Crystal & Space group & Case & Method & Remark & Result \\
\hline
hexagonal TbH3 & - & holes & r2SCAN+SOC & The undoped crystal's own electrons and holes change the coefficient by 10 μV/K or more up to 10¹⁹ per cm³ at 300 K, up to 10¹⁹ at 600 K and up to 10²⁰ at 900 K, and the second set's often at heavier doping and lower temperature too. Those values hang on the gap, and on giving electrons and holes the same relaxation time. r2SCAN can close a real gap. In the DFT code and without spin-orbit coupling, HSE06 gives these bands a gap of 0.27 eV & 900 K Seebeck coefficient when doped to 1e+18 carriers per cubic centimeter 18 uV/K; 900 K Seebeck coefficient when doped to 1e+19 carriers per cubic centimeter 46 uV/K; 900 K Seebeck coefficient when doped to 1e+20 carriers per cubic centimeter 114 uV/K \\
Ge3Si11 & I-4m2 & at the lattice parameters of Sn3Si11 & HSE06 & - & calculated VBM–CBM gap 1.2 eV \\
2H-NbSe2 & P63/mmc & +4.5% shear strain between [1-100] and [0001] & HSE06+D3(BJ) & - & frequency of the lowest Γ-point optical mode (negative values denote imaginary frequencies) 17.48 cm⁻¹ \\
Co2VIn & P4/mmm & - & r2SCAN & - & imaginary part of the dielectric constant due to interband transitions at 0.5 eV 24; imaginary part of the dielectric constant due to interband transitions at 0.75 eV 21; imaginary part of the dielectric constant due to interband transitions at 1 eV 31; imaginary part of the dielectric constant due to interband transitions at 1.25 eV 22; imaginary part of the dielectric constant due to interband transitions at 1.5 eV 25; imaginary part of the dielectric constant due to interband transitions at 2 eV 28 \\
Cs6At2Br3 & C2/m & - & HSE06 & - & calculated VBM–CBM gap 0.0 eV \\
barium lanthanum selenide BaLa2Se3 & P-3m1 & - & OFR2 & doubtful: the cell isn't fully relaxed & atomic volume 30 Å³ per atom \\
Li2LaCeS4 & P2/m & - & r2SCAN & - & DOS effective mass md* of the conduction band 0.81 m0; effective density of states in the conduction band at 300 K 1.8e+19 per cm³; gap to the next-higher conduction band in the same spin channel 0.02 eV; energy distance to the bottom of the conduction band of opposite spin 0.11 eV; hole effective mass 44 m0; hole DOS mass mdh 15 m0 \\
intermetallic Sc3Pd2CuAl3 & P-62m & - & r2SCAN & metallic, and in good metals electrons carry most of the heat & bulk-to-shear modulus ratio 2.20; longitudinal wave velocity 5.87 km/s; shear-wave speed cs 3.12 km/s; average sound velocity 3.49 km/s; TD 403 K; κL,min 1.0 W/(m K) \\
Mn2(PO4)Cl & Pna21 & - & r2SCAN+U shifted to the HSE06 gap & - & direct absorption edge (α = 1 μm⁻¹) 5.77 eV; calculated optical absorption onset relative to Eg 0.62 eV; direct absorption edge (α = 10 μm⁻¹) 6.26 eV; direct absorption coefficient at 589 nm 0.00 per μm; ideal solar cell efficiency for a 0.5 μm thick absorber with direct absorption only 0.0 % \\
Cs2TiIBr5 & I4mm & - & r2SCAN+rVV10 & - & convex hull distance ΔE_hull 6 meV per atom; cohesive energy Ec 3.39 eV per atom; volumetric mass density 4.45 g/cm3; formation energy with SOC -1.683 eV per atom \\
intermetallic La2Pd9Ag & P4/mmm & - & r2SCAN & - & worst-axis ρ0λ 22.5 ×10⁻¹⁶ Ω m² \\
SrTiTeO6 & P312 & at a temperature of 600 K & r2SCAN & - & upper cut-off frequency enclosing 50% of the integrated spectral thermal conductivity κ(ω) for 100 nm grains 73 cm⁻¹; upper cut-off frequency enclosing 90% of the integrated spectral thermal conductivity κ(ω) for 100 nm grains 256 cm⁻¹ \\